Task: estimate the r2SCAN+rVV10 result for CsDyTe4 (P4/nbm, no. 125).
Answer: in-plane electron effective mass m*ab 0.42 m_e and electron mass parallel to the c-axis 4.4 m_e

Q: What does r2SCAN with HSE06 band edges give for Mg_Y in cubic pyrochlore yttrium pyrogermanate (in the growth that favours it most) (remark: further charges may be stable)?
A: The E_f(q = +1, EF = E_VBM) is 2.03 eV, the E_f(q = 0, EF = E_VBM) is 1.53 eV and the E_f(q = -1, EF = E_VBM) is 2.72 eV.

Task: estimate the r2SCAN+D3(BJ) result for C10H8N6 (P21/c) (+1.12% shear strain between [100] and [010]).
Answer: CBM effective mass 6.62 m_e

Task: estimate the r²SCAN result for benitoite-type TlGe3TaO9.
Answer: energy above hull (E_hull) 15 meV per atom, cohesive energy Ec 5.42 eV per atom, mass density 5.66 g/cm3 and formation energy E_f calculated with spin–orbit coupling (SOC) -2.032 eV per atom

Task: estimate the r2SCAN + SOC result for Cd2Fe3O8 (C2, no. 5).
Answer: spin-only magnetisation 0.15 T

Q: What does r2SCAN+rVV10 give for amorphous 79TiO2–21PbO (mol%) (remark: a learned potential made the glass)?
A: The ρ is 5.12 g/cm3.

Task: estimate the HSE result for Al on Hf's site next to Y on Hf's site in HfO2 (Pca21).
Answer: total spin moment for q = 0 0 Bohr magnetons and total spin moment for q = -2 0 Bohr magnetons

Task: estimate the SevenNet-0 (machine-learned potential) result for Zr2N (I41/amd, no. 141).
Answer: frequency of the lowest Γ-point optical mode (negative values denote imaginary frequencies) 127.8 cm^-1

Task: estimate the r²SCAN result for Ti3Nb3Al2 (Pmmm, no. 47).
Answer: density of states at the Fermi energy 0.78 per eV per atom

Task: estimate the HSE result for the (001) face of silver cyanate (P21/m, no. 11) (outermost layer O, subsurface C and N, from the bulk band edges).
Answer: E_vac − E_VBM 8.34 eV

Task: estimate the Stillinger-Weber (force field) result for Hg4Zn2S3Se3 (P3m1, no. 156).
Answer: frequency of the lowest Γ-point optical mode (negative values denote imaginary frequencies) 27.01 cm^-1

Task: estimate the MACE-MPA-0 (machine-learned potential) result for HfCr3Zn2N2 (Cm, no. 8).
Answer: transverse sound velocity vt of the polycrystalline aggregate 2.810 km/s and Debye temperature from elastic constants 406.6 K

Task: estimate the MACE-MPA-0 (machine-learned potential) result for LaMnSbO6 (P312, no. 149).
Answer: K0 135 GPa

Task: estimate the GGA-PBEsol result for RbNa2AgO2 (Pnnm) (on the lattice of RbNa2AuO2) (remark: without LO-TO splitting).
Answer: highest Γ-point phonon frequency 567 cm^-1

Task: estimate the r2SCAN with HSE06 band edges result for Sr_Ag in AgAuIn2O4 (P-6m2, no. 187) (in equilibrium with the phases into which the crystal would decompose) (remark: further charges may be stable).
Answer: E_f(q = +1, EF = E_VBM) 3.12 eV

Q: What does r²SCAN give for amorphous Zr58N34Pd8 (remark: a learned potential made the glass; some cells are partly ordered; this method failed its lab check)?
A: The total thermal conductivity κ at 300 K is 3.31 W/(m K), the electronic thermal conductivity at 300 K is 2.77 W/(m K) and the κph at 300 K is 0.55 W/(m K).

Task: estimate the GGA-PBEsol result for Mg3N2 (R-3c) (at 16 GPa) (remark: without LO-TO splitting).
Answer: highest Γ-point phonon frequency 659 cm^-1

Q: What does r2SCAN, of the electrons alone, at long wavelengths give for ordered Mg0.5Zn0.5O (Pmc21, no. 26)?
A: The refractive index anisotropy (Δn) is 0.029 and the index of refraction (n) is 1.841.

Q: What does r²SCAN give for LiPd2Al4 (R-3m, no. 166)?
A: The ratio of absorption cross-section to particle volume for a small sphere suspended in water at wavelengths of 400 to 700 nm is 30 μm²/μm³ and the ratio of absorption cross-section to particle volume for a small sphere suspended in water at wavelengths of 700 to 1350 nm is 1.5 μm²/μm³.

Q: What does r²SCAN give for Ga4B6O15 (R3, no. 146)?
A: The highest phonon frequency ω_max is 1462 cm^-1, the zone-center wavenumber νLO of the highest longitudinal mode is 1462 cm^-1, the phonon band center is 586 cm^-1, the Debye temperature θD from the average phonon frequency is 1125 K, the widest phononic band gap is 178 cm^-1 and the zero-point vibrational energy is 109.0 meV per atom.

Task: estimate the r2SCAN+U result for LaZnFe2O6 (Pm).
Answer: hole effective mass along [101] 0.25 m_e, hole mass along an axis tilted 2° from [10−1] 2.0 m_e and effective mass of holes in the b direction 3.7 m_e

Task: estimate the GGA-PBEsol result for Hf2Zr3N4 (P-3m1, no. 164) (+3% biaxial strain in the (0001) plane) (remark: doubtful: the average over energy may be far from the value at the Fermi level itself, and can even change the other way).
Answer: electronic DOS in a window of about ±0.2 eV centered on the Fermi energy 0.513 states/eV per atom

Task: estimate the HSE result for LiRh2Ge (Immm).
Answer: volume per atom 12.4 Å³/atom

Q: What does r²SCAN give for Mg2Pt3Sn2 (R3m, no. 160)?
A: The interband contribution to ε2 at 3 eV is 10 and the interband contribution to ε2 at 5 eV is 6.7.